Simulation summary

## Pd3Se4 (space group C2/m)
r²SCAN+rVV10 results
plasma frequency ω_p along a: 3.28 eV
b-axis plasma energy ħω_p: 3.43 eV
plasma frequency along the c axis: 3.81 eV
maximum plasma frequency over all directions: 4.13 eV

## Sn3GaBa4 (space group #25)
r²SCAN+rVV10 results
plasma frequency ω_p along a: 2.18 eV
b-axis plasma energy ħω_p: 2.11 eV
plasma frequency along the c axis: 0.40 eV
maximum plasma frequency over all directions: 2.18 eV